Task: estimate the r2SCAN result for K6O(OH)4 (P63mc).
Answer: total magnetization 0.00 μB per formula unit

Task: estimate the r2SCAN result for TaVGe (P-62m).
Answer: total magnetization 1.28 μB per formula unit

Q: What does r²SCAN+U give for Na2InCrO4 (P2/m, #10)?
A: The total magnetization is 0.00 μB per formula unit.

Q: What does r²SCANh give for Ba16MoTe7O40 (P-1, #2)?
A: The total magnetization is 0.00 μB per formula unit.

Q: What does r²SCAN+rVV10 give for CuBe2GaSe4 (I-42m)?
A: The total magnetization is 0.00 μB per formula unit.

Q: What does PBEsol give for Pt8NiAg (P2/m) (remark: another spin order may be lower)?
A: The total magnetization is 1.34 μB per formula unit.

Q: What does r²SCAN+rVV10 give for BeAl2S4 (I-4, #82)?
A: The total magnetization is 0.00 μB per formula unit.

Q: What does r²SCAN+rVV10 give for La4Se3 (R-3m)?
A: The total magnetization is 0.00 μB per formula unit.